Simulation summary

Calculations on RbTlF2 (rubidium thallium fluoride) in No. 129 with r2SCAN+rVV10 yield a magnetization M of 0.00 μB per atom.

With r²SCAN, we obtain for CaNaBO3 in No. 176 a magnetization M of 0.00 μB per atom.

With r²SCAN, we obtain for BaMoCoAs2 (barium molybdenum cobalt arsenide) in No. 119 a magnetization M of 0.00 μB per atom.

Calculations on HgTaS2 (mercury tantalum sulfide) in No. 57 with rev-vdW-DF2 yield a magnetization M of 0.00 μB per atom.

Calculations on the Sr-Ga compound SrGa3 in No. 141 with r2SCAN+rVV10 yield a magnetization M of 0.00 μB per atom.

With r²SCAN, we obtain for LiCu3HfS4 (lithium copper hafnium sulfide) in No. 215 a magnetization M of 0.00 μB per atom.

With r2SCAN+rVV10, we obtain for MgTeO3 in No. 182 a magnetization M of 0.00 μB per atom.

Calculations on Rb2CdZnP2 (rubidium cadmium zinc phosphide) in No. 25 with r²SCAN yield a magnetization M of 0.00 μB per atom.

Calculations on SrYB4 (strontium yttrium boride) in No. 191 with r²SCAN yield a magnetization M of 0.00 μB per atom.

With r2SCAN+rVV10, we obtain for RbAlSb2 in P42/mnm a magnetization M of 0.00 μB per atom.

Calculations on polar orthorhombic HfO2 in No. 29 with r2SCANh yield a magnetization M of 0.00 μB per atom.

With r2SCAN+rVV10, we obtain for Pb3SrGeSe5 in No. 160 a magnetization M of 0.00 μB per atom.

Calculations on NiMn7Si12P in No. 9 with r²SCAN yield a magnetization M of 0.00 μB per atom.

With PBE, we obtain for the Eu-Ni-Pt compound EuNiPt in No. 194 a magnetization M of 2.27 μB per atom.

With r²SCAN, we obtain for FeGeSb2 in I-42d a magnetization M of 0.00 μB per atom.

With PBE, we obtain for K4As2O7 in P1 a magnetization M of 0.00 μB per atom.

Calculations on NaPbBi in P-6m2 with LDA yield a magnetization M of 0.00 μB per atom.

With r²SCAN, we obtain for the Co-V-Sn compound Co2VSn in No. 225 a magnetization M of 0.75 μB per atom. Measurements on Co2VSn (Fm-3m) find a saturation moment per atom of 0.302 μB (L2_1 Heusler).

With r²SCAN, we obtain for Rb3ReN3 (rubidium rhenium nitride) in No. 12 a magnetization M of 0.00 μB per atom.

With r2SCAN+rVV10, we obtain for NaSbBr6 in No. 148 a magnetization M of 0.00 μB per atom.

With r²SCAN, we obtain for BaPbO2 (barium lead oxide) in No. 15 a magnetization M of 0.00 μB per atom.

Calculations on K2Co2O5 (potassium cobalt oxide) in No. 41 with r2SCAN+U yield a magnetization M of 0.00 μB per atom.

With r²SCAN, we obtain for Na2MgC2O6 in No. 148 a magnetization M of 0.00 μB per atom.

Calculations on La3YTe6 (lanthanum yttrium telluride) in No. 167 with r2SCAN+rVV10 yield a magnetization M of 0.00 μB per atom.